Calculated properties

DFT-PBEsol predicts that Cu5Ag in F-43m has a cell volume V (Z = 4) of 303.2 Å³ and a volume per atom of 12.63 Å³.
hybrid DFT (HSE06) predicts that HgAgSI in P2₁2₁2₁ has a unit-cell volume of 500.1 Å³ and a number of atoms in the cell of 16.
DFT (r2SCAN) gives Ti₂TbN in Cmmm a volume of the unit cell (Z = 2) of 132.7 Å³.
r2SCAN+rVV10 gives C₈H₈O₂S₂ in P-1 a cell volume V of 200.4 Å³ and a number of atoms in the cell of 20.
HSE12 gives Pd₃AuY₂ in P4mm a unit cell volume of 117.8 Å³ and a number of formula units Z of 1.
r2SCAN+rVV10 predicts that Lu₂TlAsSe₂ in R-3m has a unit cell volume (hexagonal axes, Z = 3) of 471.1 Å³.
r2SCAN+rVV10 gives ZrS2 in P63/mmc a conventional cell volume of 150.2 Å³ and a number of atoms in the cell of 6.
RPBE predicts that Ba₂YCu₃O₇ (yttrium barium cuprate) in Pmmm has a cell volume of 184.2 Å³ and a number of atoms in the cell of 13.
BEEF-vdW gives CdHgSe2 in P4/mmm a volume of the unit cell (4 atoms) of 99.71 Å³ and a volume per atom of 24.93 Å³.
hybrid DFT (HSE06) predicts that CdSe in Fm-3m has a cell volume (Z = 4) of 184.0 Å³ and a volume per atom of 22.99 Å³.
r2SCAN+U predicts that SrMgCo2F8 in P2/m has a unit cell volume of 156.7 Å³ and a number of formula units Z of 1.
r2SCAN+rVV10 predicts that HgGeTe in P3m1 has a unit-cell volume (Z = 1) of 81.27 Å³ and a volume per atom of 27.09 Å³.
PET-OMAD-S (machine-learned potential) predicts that zinc-blende cadmium monoxide has a unit cell volume (Z = 4) of 129.5 Å³ and a volume per atom of 16.19 Å³.
r2SCAN+D4 predicts that 2H-tungsten(IV) telluride in P6₃/mmc has a unit cell volume of 155.4 Å³ and a number of formula units Z of 2.
r2SCAN+SOC gives Ga4PN3 in Pm-3m a volume of the conventional unit cell of 91.38 Å³ and a number of formula units Z of 1.
PET-OMat-S (machine-learned potential) predicts that Ba2AlGeP in P21/m has a unit-cell volume (10 atoms) of 334.4 Å³ and a volume per atom of 33.44 Å³.